DFT results

Compound & Symmetry & Functional & Result \\
\hline
Cu$_8$CoMn$_7$O$_{16}$ & P$\bar{1}$, no. 2 & r2SCAN+U & cell volume V 367.4 Å³; number of atoms in the cell 32 \\
Cs$_2$MoOCl$_5$ & I4mm, no. 107 & HSE06 & cell volume V 570.1 Å³; number of atoms in the cell 18 \\
Sr$_2$Ag$_2$In & C2/c, no. 15 & PET-MAD-S 1.6 (machine-learned potential) & cell volume (20 atoms) 569.4 Å³; volume per atom 28.47 Å³ \\
Al4GeO8 & C2/m & HSE06 & volume of the conventional unit cell (26 atoms) 256.4 Å³ \\
Ba$_3$CaMg$_2$ & P4/mmm, no. 123 & r2SCAN+SOC & volume of the unit cell 277.6 Å³; number of formula units Z 1 \\
Mn2Pd3Pt2 & C2/m & r2SCAN & unit-cell volume 209.0 Å³; number of atoms in the cell 14 \\
Sc2HgAl & Fm-3m & r2SCAN & unit cell volume (16 atoms) 329.6 Å³ \\
Au$_3$PSe$_4$ & I$\bar{4}$2m, no. 121 & vdW-DF & unit cell volume 451.3 Å³; number of atoms in the cell 16 \\
Cu$_6$CoNi & P$\bar{6}$m2, no. 187 & PBEsol & conventional cell volume 88.68 Å³; number of atoms in the cell 8 \\
CaNi$_2$AgZn$_2$ & P$\bar{3}$m1, no. 164 & HSE03 & conventional cell volume (6 atoms) 102.1 Å³ \\
IrAgCuAl & F-43m & PBEsol & unit-cell volume 220.9 Å³; number of formula units Z 4; volume per atom 13.80 Å³ \\
Ge$_2$Bi$_2$S$_5$ & Cm, no. 8 & PBEsol & volume of the conventional unit cell 429.9 Å³; number of atoms in the cell 18 \\
Zr$_5$Sn$_3$ & P6$_3$/mcm, no. 193 & r2SCAN+D4 & unit-cell volume (16 atoms) 362.2 Å³ \\
Zr4Fe2Pt2Bi3Sb & C2 & PET-OMat-S (machine-learned potential) & conventional cell volume (24 atoms) 513.4 Å³ \\
Pt$_8$Pd$_2$ZnHg & I4/mmm, no. 139 & HSE06 & volume of the conventional unit cell 367.7 Å³; number of formula units Z 2 \\
ScPt$_2$ & I4/mmm, no. 139 & BLYP & cell volume V (Z = 2) 110.0 Å³ \\
gallium antimonate (GaSbO$_4$) & Cmmm, no. 65 & r2SCAN & volume of the unit cell (Z = 2) 129.8 Å³ \\
V3S2 & I4/mmm & optB88-vdW & conventional cell volume 150.4 Å³; number of formula units Z 2 \\
LuSbS & I4/mmm, no. 139 & HSE06 & volume of the conventional unit cell 275.3 Å³; number of formula units Z 4 \\
ZnGePAs & R3m, no. 160 & optB86b-vdW & volume of the unit cell (hexagonal axes) 260.8 Å³; number of atoms in the cell 12 \\
Ba$_3$ZrSn$_2$O$_9$ & P4/mmm, no. 123 & rigid-ion Morse (force field) & unit cell volume (Z = 1) 214.6 Å³ \\
Ag2Zn2O5 & Pna21 & r2SCAN+rVV10 & conventional cell volume (36 atoms) 413.3 Å³ \\
YRh2Bi & Fm-3m & r2SCAN & volume of the conventional unit cell 305.3 Å³; number of atoms in the cell 16 \\
Ti2Mo2C3 & C2/m & HISS & unit cell volume (14 atoms) 153.5 Å³ \\
Sc$_2$O$_2$Te & C2/c, no. 15 & r2SCAN & unit cell volume 340.0 Å³; number of formula units Z 4 \\
ordered AlP$_{0.4}$As$_{0.4}$Sb$_{0.2}$ & I$\bar{4}$m2, no. 119 & LDA & conventional cell volume (20 atoms) 449.9 Å³ \\
Ti$_4$Co$_3$IrP$_4$ & P$\bar{4}$3m, no. 215 & HSE06 & unit cell volume (12 atoms) 164.7 Å³ \\
C6H14Cl5MoN2O2 & P-1 & r2SCAN+rVV10 & volume of the conventional unit cell 706.2 Å³; number of formula units Z 2; volume per atom 11.77 Å³ \\
Au$_3$In & I4/mmm, no. 139 & PBEsol & cell volume (Z = 2) 143.2 Å³ \\
Zn$_3$Bi$_2$S$_2$Cl$_8$ & C2/m, no. 12 & PBEsol & unit-cell volume 703.3 Å³; number of formula units Z 2 \\
Ho$_3$Fe$_5$O$_{12}$ & Ia$\bar{3}$d, no. 230 & r2SCAN+U & volume of the unit cell (Z = 8) 1880 Å³ \\
Ca3YSc8O16 & Pm & r2SCAN & unit cell volume 327.9 Å³; number of formula units Z 1 \\